Calculations on Cr3FeCo4 [P2_1/m, monoclinic] with r2SCAN meta-GGA yield a unit cell volume of 165.2 Å³ and a number of atoms in the cell of 16.
Calculations on La8Ni2Ir [C2/m] with r2SCAN meta-GGA yield a conventional cell volume (Z = 2) of 703.8 Å³ and a volume per atom of 31.99 Å³.